Computed values

Fe₂Ni₃Pt₃ (space group Pmmm) by DFT (r2SCAN) => total spin moment 10.38 μB/formula unit
CsK₂Cu₂F₇ (space group I4/mmm) by DFT (r2SCAN) => total spin moment 0.00 μB/formula unit
Ca3ScNiO6 (space group R-3c) by PBE+U (remark: another spin order may be lower) => total magnetic moment per formula unit 1.00 μB
MnPt₃Cu (space group Cmcm) by DFT (PBEsol) (remark: not the ground state) => net magnetic moment 3.71 μB/formula unit